Simulation summary

When a Zr$_{C}$ center in Si$_2$(CN$_2$)N$_2$ [Aea2] is calculated with r²SCAN with HSE06 band edges (remark: further charges may be stable), the zero-phonon energy for electron capture at a centre of charge +1 is 3.88 eV, the lattice reorganization energy λ (e⁻ capture, initial q = +1) is 1.07 eV, the photoluminescence peak energy for radiative recombination of a conduction-band electron with the defect in charge state +1 is 2.81 eV and the PL band width W(300 K) for electron capture by the +1 state is 0.69 eV.

We ran r²SCAN+rVV10 with HSE06 band edges on an Al$_{Ge}$ center in orthorhombic GeS$_2$ (Wyckoff site 8a, x = 0, y = 0, z = 0) and found that its zero-phonon energy for electron capture at a centre of charge 0 is 2.44 eV, its lattice reorganization energy λ (e⁻ capture, initial q = 0) is 0.76 eV, its mean energy of the phonons coupled to electron capture by a center of charge 0 is 31 meV, its lower-bound Huang-Rhys factor for capture of an electron by the defect with charge 0 is 24.8, its classical energy barrier to non-radiative electron capture by the defect in charge state 0 is 0.92 eV and its photoluminescence peak energy for radiative recombination of a conduction-band electron with the defect in charge state 0 is 1.67 eV.

When interstitial Y in rhombohedral YOF [R-3m] is calculated with DD-RSH-CAM, the zero-phonon line (ZPL) for hole capture at q = +2 is 5.66 eV, the reorganisation energy λ for hole capture by a centre of charge +2 is 1.11 eV, the average phonon energy ⟨ħω⟩ for hole trapping at a defect of charge +2 is 61 meV, the lower limit of the Huang-Rhys parameter for hole capture at q = +2 is 18.1, the classical barrier for nonradiative hole capture in charge state +2 is 4.66 eV and the PL peak position for radiative hole capture by the +2 charge state is 4.55 eV.

We ran r²SCAN with HSE06 band edges on a V$_{Ge}$ center in orthorhombic ZnGeN$_2$ (remark: further charges may be stable) and found that its zero-phonon line (ZPL) for hole capture at q = 0 is 1.68 eV, its reorganisation energy λ for hole capture by a centre of charge 0 is 0.67 eV, its PL peak position for radiative hole capture by the 0 charge state is 1.01 eV and its emission bandwidth at 300 K for hole capture by a center of charge 0 is 0.52 eV.

We ran r²SCAN with HSE06 band edges on a V$_{As}$ center in ordered Ga$_{0.25}$Al$_{0.75}$As [P$\bar{4}$3m] (remark: further charges may be stable) and found that its zero-phonon line (ZPL) for hole capture at q = -1 is 1.00 eV, its reorganisation energy λ for hole capture by a centre of charge -1 is 0.41 eV, its average phonon energy ⟨ħω⟩ for hole trapping at a defect of charge -1 is 22 meV, its lower limit of the Huang-Rhys parameter for hole capture at q = -1 is 18.4, its classical barrier for nonradiative hole capture in charge state -1 is 0.21 eV and its PL peak position for radiative hole capture by the -1 charge state is 0.59 eV.

When an O$_{i}$ center in barite (BaSO$_4$) is calculated with r²SCAN with HSE06 band edges, the zero-phonon line (ZPL) for hole capture at q = -2 is 4.39 eV, the reorganisation energy λ for hole capture by a centre of charge -2 is 1.68 eV, the PL peak position for radiative hole capture by the -2 charge state is 2.71 eV and the emission bandwidth at 300 K for hole capture by a center of charge -2 is 0.75 eV.

We ran r²SCAN with HSE06 band edges on a N$_{S}$ center in RbBS$_3$ [P2$_1$/c] (Wyckoff position 4e at (0.06, 0.7, 0.87)) and found that its zero-phonon energy for electron capture at a centre of charge 0 is 2.12 eV, its lattice reorganization energy λ (e⁻ capture, initial q = 0) is 0.69 eV, its mean energy of the phonons coupled to electron capture by a center of charge 0 is 67 meV, its classical energy barrier to non-radiative electron capture by the defect in charge state 0 is 0.74 eV, its photoluminescence peak energy for radiative recombination of a conduction-band electron with the defect in charge state 0 is 1.43 eV and its PL band width W(300 K) for electron capture by the 0 state is 0.55 eV.

When a Fe$_{Cd}$ center in ordered CdSe$_{0.2}$S$_{0.8}$ [R3m] (Wyckoff site 3a, x = 0, y = 0, z = 0) is calculated with r²SCAN+rVV10 with HSE06 band edges, the zero-phonon line (ZPL) for hole capture at q = 0 is 0.90 eV, the reorganisation energy λ for hole capture by a centre of charge 0 is 0.25 eV, the average phonon energy ⟨ħω⟩ for hole trapping at a defect of charge 0 is 27 meV, the lower limit of the Huang-Rhys parameter for hole capture at q = 0 is 9.0, the classical barrier for nonradiative hole capture in charge state 0 is 0.44 eV and the PL peak position for radiative hole capture by the 0 charge state is 0.66 eV.